Simulation summary

| crystal | system | theory | remark | change in electron barrier height upon doping [eV] |
|---|---|---|---|---|
| As in place of Si at the interface of TiC(111) on 4H-SiC(0001) | 0.76×10¹⁴ per cm² | r2SCAN meta-GGA | an idealized interface; this method failed its lab check on Si and Ge | -0.02 |
| interfacial O occupying the As site at the Pt(001)/GaAs(001) contact | 1.56×10¹⁴ per cm² | HSE06 hybrid DFT | a coarse k-mesh; a lone dopant may differ; an idealized interface; the same calculation in r2SCAN failed its lab check on Si and Ge | -0.27 |
| Cl as an interstitial at the interface of CoSi2(001) on Si0.5Ge0.5(001) | 1.62×10¹⁴ per cm² | HSE06 hybrid DFT | a lone dopant may differ; an idealized interface; the same calculation in r2SCAN failed its lab check | -0.09 |
| P-for-Ge/Si substitution at the CoSi2(001)/Si0.5Ge0.5(001) heterointerface | 1.62×10¹⁴ per cm² | HSE06 hybrid DFT | an idealized interface; the same calculation in r2SCAN failed its lab check | -0.31 |